crystal  space group  system  functional  remark  result
Cd5ZnS3Se3  P3m1  -2.25% biaxial strain in the (10-10) plane  DFT-r2SCAN  -  electron effective mass 0.14 m₀
CsV₃F₉  P6/mmm, No. 191  -  r²SCAN+U  -  magnetization 0.42 T; spin polarisation at the Fermi level 100 %
InF  P4/nmm, No. 129  n-type conduction  r²SCAN + spin-orbit coupling  The undoped crystal's own electrons and holes change the coefficient by 10 μV/K or more up to 10²⁰ per cm³ at 300 K, up to 10²¹ at 600 K and up to 10²¹ at 900 K, and the second set's often at heavier doping and lower temperature too. Those values hang on the overlap, and on giving electrons and holes the same relaxation time. r2SCAN can close a real gap. HSE06 gives these bands no gap  900 K Seebeck coefficient when doped to 1e+18 carriers per cubic centimeter -21 μV/K; 900 K Seebeck coefficient when doped to 1e+19 carriers per cubic centimeter -21 μV/K; 900 K Seebeck coefficient when doped to 1e+20 carriers per cubic centimeter -22 μV/K; 900 K Seebeck coefficient when doped to 1e+21 carriers per cubic centimeter -27 μV/K
Ca₂Rh₃ZnGa₄  P4̄m2, No. 115  -  DFT-r2SCAN  -  absorptive part of the interband relative permittivity at 0.5 eV 99; absorptive part of the interband relative permittivity at 0.75 eV 83; absorptive part of the interband relative permittivity at 1 eV 44; absorptive part of the interband relative permittivity at 1.25 eV 22; absorptive part of the interband relative permittivity at 1.5 eV 18; absorptive part of the interband relative permittivity at 2 eV 11